DFT-LDA gives Ag2CdGeTe4 [I-42m, No. 121] a cell volume V of 494.2 Å³ and a number of formula units Z of 2.
r2SCAN+SOC gives InAu5Al [P4/mmm, No. 123] a cell volume V of 127.6 Å³, a number of formula units Z of 1 and a volume per atom of 18.22 Å³.